First-principles data

We ran r2SCAN+rVV10 on BaBi2F12 (P1, triclinic) and found that its electron mass within layers is 1.2 m_e, its electron density of states mass is 1.2 m_e, its effective density of conduction states at 300 K is 3.5e+19 per cm³, its distance to the next conduction band is 0.80 eV, its hole mass is 24 m_e and its hole mass within layers is 16 m_e. We ran r2SCAN+rVV10 on C14H16N2O8Zn (P-1, triclinic) and found that its electron mass within layers is 2.7 m_e, its electron density of states mass is 3.7 m_e, its effective density of conduction states at 300 K is 1.8e+20 per cm³, its distance to the next conduction band is 1.33 eV, its hole mass is 1.2 m_e and its hole mass within layers is 0.81 m_e. When LuTeCl (Pmmn) is calculated with r2SCAN+rVV10, the electron mass within layers is 0.79 m_e, the electron density of states mass is 1.7 m_e, the effective density of conduction states at 300 K is 5.5e+19 per cm³, the distance to the next conduction band is 0.00 eV, the hole mass is 0.43 m_e and the hole mass within layers is 0.29 m_e. We ran r2SCAN+rVV10 on VOF3 (Cm, monoclinic) and found that its electron mass within layers is 44 m_e, its electron density of states mass is 22 m_e, its effective density of conduction states at 300 K is 2.6e+21 per cm³, its distance to the next conduction band is 0.05 eV, its hole mass is 39 m_e and its hole mass within layers is 44 m_e. When PdTeIBr (P-1, triclinic) is calculated with r2SCAN+rVV10, the electron mass within layers is 0.55 m_e, the electron density of states mass is 0.76 m_e, the effective density of conduction states at 300 K is 1.7e+19 per cm³, the distance to the next conduction band is 0.10 eV, the hole mass is 0.99 m_e and the hole mass within layers is 0.99 m_e.